Compound & Space group & Method & Remark & Net magnetic moment [μB per formula unit] \\
\hline
Ca₆NaO₈ & P2₁/c, No. 14 & r²SCAN+U & the magnetic order is undecided & 1.00 \\
CuFe₃ & Pm-3m, No. 221 & DFT (r2SCAN) & - & 8.39 \\
Re8BC & P-6m2 & DFT (r2SCAN) & - & 0.00 \\
AgGd₂Zn & P4/mmm, No. 123 & DFT (r2SCAN) & another spin order may be lower & 15.02 \\
AgAlBeSe₃ & P2₁, No. 4 & r²SCAN+rVV10 & - & 0.00 \\
In3TiCu2O6 & C2/m & DFT (PBEsol) & doubtful & 0.43 \\
BrCu₆O₈V & Fm-3m, No. 225 & DFT (r2SCAN) & - & 4.0 \\
Lu2Pd3Ga & P-3m1 & DFT (r2SCAN) & - & 0.00 \\
BaSnO3 & R-3 & DFT (r2SCAN) & - & 0.00 \\
Br₃HgLi & Pnma, No. 62 & r²SCAN+rVV10 & - & 0.00 \\
C₃PY₅ & Cmcm, No. 63 & DFT (r2SCAN) & the magnetic order is undecided & 1.06 \\
Co₁₀Ge₃Si₇ & P2₁, No. 4 & DFT (r2SCAN) & - & 0.00 \\
RhSbZr & F-43m, No. 216 & DFT (r2SCAN) & - & 0.00 \\
Au₄Fe₂Pd₃ & C2/m, No. 12 & hybrid DFT (HSE06) & another spin order may be lower & 7.48 \\
NbO₅Ru & P2₁/c, No. 14 & HSE06+D3 & - & 0.00 \\
TlBi2 & P6/mmm & r²SCAN+rVV10 & - & 0.00 \\
EuGaMg & Pnma, No. 62 & DFT (PBE) & - & 0.00 \\
GePt₂Ti & Pmmn, No. 59 & DFT (r2SCAN) & - & 0.00 \\
BiTl & P3m1, No. 156 & r²SCAN+rVV10 & - & 0.00 \\
Cl₃₉HK₈Sn₈Sr₈ & P1, No. 1 & r²SCAN+rVV10 & - & 0.00 \\
Al₄Ge₃Se₄Si & Pm, No. 6 & r²SCAN+rVV10 & - & 0.00 \\
Cr₂HfN₅Ti₂ & R-3m, No. 166 & AM05+SOC & not the ground state & 4.71 \\
Co₁₄CrNi & P4/mmm, No. 123 & DFT (r2SCAN) & - & 22.65 \\
BaNiO₈S₂ & C2/m, No. 12 & r²SCAN+U & - & 0.00 \\
FeO₆TaZr & P4₂nm, No. 102 & r²SCAN+U & - & 0.00 \\
STe₂Th & P2₁/m, No. 11 & r²SCAN+rVV10 & - & 0.00 \\
RhRu₂V & P4/mmm, No. 123 & DFT (r2SCAN) & - & 0.00 \\
Ge₂Pd & Pnnm, No. 58 & DFT (r2SCAN) & - & 0.00 \\
CdO₄SnSr & P2₁/c, No. 14 & DFT (r2SCAN) & - & 0.00 \\
CoF₃H & Pnma, No. 62 & r²SCAN+U & the magnetic order is undecided & 0.00 \\
As₂CoNi & P-3m1, No. 164 & DFT (PBEsol) & - & 0.00 \\
Cl₆FePd & C2, No. 5 & r²SCAN+U & - & 0.00 \\